Calculated properties

Within GGA-PBEsol, zinc germanate [R-3] (under uniaxial strain of -3% in the [0001] direction) is found to have an energy relative to the unstrained structure of 6.193 meV/atom and a uniaxial normal stress (compression negative) of -4.934 GPa.
Within r2SCAN+rVV10, rhombohedral DySi3O [R-3m] (temperature: 300) is found to have a lattice thermal conductivity along [001] at 300 K obtained by solving the BTE with r2SCAN force constants of 4.53 W/(m·K).